DFT results

Task: estimate the r2SCAN+U+rVV10 result for CsTl2VCl6 (space group R-3).
Answer: m* of holes parallel to the (001) plane 4.4 m0 and hole effective mass along the c axis 18 m0